Computed values

| Compound | Symmetry | Method | Result |
|---|---|---|---|
| LiB4N4 | C2/m | r2SCAN+rVV10 | unit cell volume 328.3 Å³; number of formula units Z 4 |
| RbKTl2Ag4Te4 | C2/m | GGA-PBEsol | cell volume 725.0 Å³; number of atoms in the cell 24 |